Calculated properties

## Rh2GdB2C (I4/mmm, tetragonal), 155Gd Mössbauer resonance
r2SCAN results
Gd isomer shift relative to the SmPd3 source: 0.59 mm/s
Gd quadrupole interaction eQV_zz: 0.46 mm/s
principal component of the electric field gradient at the gadolinium site: 1.04 ×10²¹ V/m²
electric field gradient asymmetry η at the gadolinium nucleus: 0.00

## Zr2Gd2O5Se2 (I4/mmm, tetragonal), 155Gd Mössbauer resonance
r2SCAN results
Gd isomer shift relative to the SmPd3 source: 0.62 mm/s
Gd quadrupole interaction eQV_zz: 2.57 mm/s
principal component of the electric field gradient at the gadolinium site: 5.83 ×10²¹ V/m²
electric field gradient asymmetry η at the gadolinium nucleus: 0.00

## C9H14GdN3O10 (P-1, triclinic), 155Gd Mössbauer resonance
r2SCAN+rVV10 results
Gd isomer shift relative to the SmPd3 source: 0.58 mm/s
Gd quadrupole interaction eQV_zz: -2.39 mm/s
principal component of the electric field gradient at the gadolinium site: -5.44 ×10²¹ V/m²
electric field gradient asymmetry η at the gadolinium nucleus: 0.47

## GdTl3S3 (P2_1/m, monoclinic), 155Gd Mössbauer resonance
r2SCAN+rVV10 results
Gd isomer shift relative to the SmPd3 source: 0.48 mm/s
Gd quadrupole interaction eQV_zz: 1.33 mm/s
principal component of the electric field gradient at the gadolinium site: 3.02 ×10²¹ V/m²
electric field gradient asymmetry η at the gadolinium nucleus: 0.28

## CuGd2KS4 (Cmcm, orthorhombic), 155Gd Mössbauer resonance
r2SCAN results
Gd isomer shift relative to the SmPd3 source: 0.54 mm/s
Gd quadrupole interaction eQV_zz: 0.92 mm/s
principal component of the electric field gradient at the gadolinium site: 2.09 ×10²¹ V/m²
electric field gradient asymmetry η at the gadolinium nucleus: 0.20